Simulation summary

compound & symmetry & system & method & atomic volume [Å3/atom] \\
\hline
cubic Si4C3Ge & P-43m & at 16 GPa & r2SCAN meta-GGA & 12 \\
tetragonal Os2PO5 & I41/amd & -3% uniaxial strain along [001] & r2SCAN meta-GGA & 12 \\